[GGA-PBEsol] BaCaZn4As4 [#65]: volume per atom = 21 Å^3/atom